Calculated properties

OsGa3 (P42/mnm) by r²SCAN → m*_DOS (electrons) 1.2 m_e, conduction band effective density of states Nc at room temperature 3.5e+19 cm^-3, splitting between the lowest and second-lowest conduction bands 0.00 eV, hole effective mass mp* 0.56 m_e, hole DOS effective mass 1.5 m_e, 300 K effective density of valence-band states NV 4.7e+19 cm^-3
Ni3PdAu3In2 (Cm) by HSE → calculated E_gap 0.00 eV
HfVNi2Cu2Al2 (P-4m2) by r²SCAN → modulus of the vanadium nuclear quadrupole coupling e²Qq/h 1.75 MHz, highest-frequency V NQR line 0.375 MHz, nickel electric field gradient (Vzz) 0.86 ×10²¹ V/m², quadrupole asymmetry parameter for nickel 0.63, modulus of the nickel nuclear quadrupole coupling e²Qq/h 3.36 MHz, highest-frequency Ni NQR line 1.79 MHz
Ba2ScTaSe6 (Fm-3m) by r2SCAN+rVV10 → bulk modulus B0 66 GPa
As2O5 (P21/c) by r2SCAN+rVV10 → mass density 4.86 g/cm3, cohesive energy (E_coh) 4.12 eV atom⁻¹ [measured: As2O5 (P212121): cohesive energy = 4.32 eV per atom; As2O5 (amorphous): density = 4.32 g/cm³ (298 K)]
Zn2I3Br (Pmm2) by r2SCAN+rVV10 → electron effective mass parallel to the layers 0.27 m_e, m*_DOS (electrons) 0.28 m_e, conduction band effective density of states Nc at room temperature 3.7e+18 cm^-3, splitting between the lowest and second-lowest conduction bands 0.99 eV, hole effective mass mp* 1.1 m_e, in-plane hole effective mass 0.77 m_e
epsilon1-Cu3Ge, (010)-oriented surface, 2 Cu termination above CuGe by r²SCAN → E_vac − EF 4.50 eV [measured: Cu3Ge (ε1, orthorhombic, Pmmn): work function = 4.47 eV (film, epitaxial on c-plane sapphire, average, calibrated against HOPG, KPFM)]
TiTaNi14 (P4/mmm) by r2SCAN + spin-orbit coupling → total spin magnetisation (μ₀M_spin) 0.37 T